Fe<sub>2</sub>InNb (Fm-3m)
functional: r2SCAN
lowest Γ-point phonon frequency excluding acoustic modes (imaginary reported as negative): 196.4 cm^-1

IrRh<sub>2</sub>W (Ama2)
functional: r2SCAN
ε′(633 nm): 21
imaginary part of the relative permittivity at 633 nm: 42